Calculations on a zinc-site vacancy in wurtzite zinc(II) selenide (#186) with r2SCAN with HSE06 band edges (remark: further charges may be stable) yield a number of unpaired spins in charge state +2 of 0.00, a number of unpaired spins in charge state 0 of 0.00, a number of unpaired spins in charge state -1 of 1 and a number of unpaired spins in charge state -2 of 0.00.
Calculations on a titanium-site vacancy in TiBi₁₂O₂₀ (#197) with r2SCAN with HSE06 band edges (remark: further charges may be stable) yield a number of unpaired spins in charge state +1 of 1 and a number of unpaired spins in charge state -4 of 0.00.
With r2SCAN+rVV10 with HSE06 band edges, we obtain for interstitial Ag in K3Ag3As2 (R-3m) a number of unpaired spins in charge state +1 of 0.00 and a number of unpaired spins in charge state 0 of 1.
With r2SCAN with HSE06 band edges, we obtain for oxygen incorporated on the fluorine sublattice in alpha-calcium pentafluoroaluminate (#15) (site 4e at 0 0.06 0.25) a number of unpaired spins in charge state +1 of 0.00, a number of unpaired spins in charge state 0 of 1 and a number of unpaired spins in charge state -1 of 0.00.